DFT results

Formula & Space group & Method & Remark & Energy relative to the composition-weighted average of Nb$_{4}$Au$_{3}$ and V$_{4}$Au$_{3}$ in their P6/mmm forms [meV atom⁻¹] \\
\hline
Nb3VAu3 & P-6m2 & DFT (LDA) & not the ground state; doubtful: it includes the strain energy of another functional's geometry & 60.99 \\